Calculated properties

- Ta4AlC3(0001) on La2SiO5(010): r²SCAN+rVV10 with HSE06 band edges (remark: this method failed a lab check: a barrier's change between two metals on one substrate) Schottky barrier height for electrons 2.24 eV, Schottky barrier height for holes 4.00 eV
- ZrRhPdCu [F-43m]: r2SCAN meta-GGA ħω_p (intraband, unscreened) 4.20 eV, energy of the lowest-lying plasmon 12.93 eV, solar absorptance at zero transmittance 42 %, visible light transmittance of a 10 nm film 24 %, average imaginary part of the interband relative permittivity (800–2500 nm) 35
- Zn-In-Al compound Zn2InAl2 [I4/mmm, tetragonal], (100) face, 7.9 Å slab: DFT (PBEsol) (remark: doubtful) DOS near E_F (about ±0.2 eV) 0.348 states/eV per atom
- gallium monochloride [Cmcm, orthorhombic], +0.8% uniaxial deformation along [001]: PET-OMat-S+D3(BJ) (machine-learned potential) (remark: doubtful: it relaxed to a cell whose proportions differ from the given one's by over 8%) E(ε) − E(0) 0.350 meV atom⁻¹, uniaxial tensile stress (negative in compression) 0.529 GPa